Calculated properties

r²SCAN gives ZrOsP (No. 189) a L* (CIELAB colour) of 76, a colour parameter a* of 0.00, a yellowness (b*) of -1 and a metric chroma C*_ab of 1. r²SCAN gives Y₂RhPt₃Ga₄ (No. 115) a L* (CIELAB colour) of 78, a colour parameter a* of 1, a yellowness (b*) of 5 and a metric chroma C*_ab of 5. r²SCAN gives BaPuN₂ (No. 194) a L* (CIELAB colour) of 59, a colour parameter a* of 4, a yellowness (b*) of 1 and a metric chroma C*_ab of 4. r²SCAN predicts that Hf₂As (No. 62) has a L* (CIELAB colour) of 76, a colour parameter a* of 0.00, a yellowness (b*) of 4 and a metric chroma C*_ab of 4.